DFT results

[r2SCAN] VK2Te3O12 in R-3m: number of 3p electrons per potassium atom in filled states = 6.0, mean energy of the filled potassium 3p states measured from the valence band edge = -13.19 eV, number of 3d electrons per vanadium atom in filled states = 2.9, mean energy of the filled vanadium 3d states measured from the valence band edge = -3.79 eV, number of 5s electrons per tellurium atom in filled states = 0.7, mean energy of the filled tellurium 5s states measured from the valence band edge = -11.43 eV
[r2SCAN] La2WO6 in C2/c: number of 2p electrons per oxygen atom in filled states = 4.8, mean energy of the filled oxygen 2p states measured from the valence band edge = -2.32 eV